DFT results

GGA-PBE gives PdTb2Si3 (Fmmm) a cell volume per atom of 19.7 Å³ per atom.
r²SCAN gives MoTa2H2 (Imm2) a maximum zone-center phonon frequency without the nonanalytic correction of 1512 1/cm, a lowest optical phonon frequency of 120 1/cm and a vibrational frequency of H with all other atoms fixed of 1305 1/cm.
Experimentally, CrN (NaCl type) has an ordered moment of 2.4 μB (for Cr, low temperature, neutron diffraction). GGA-PBE gives chromium(III) nitride (I4/mmm) a maximum site-projected spin moment of 2.062 Bohr magnetons.
r²SCAN predicts that CeB2 (P6/mmm) has a theoretical E_g of 0.00 eV.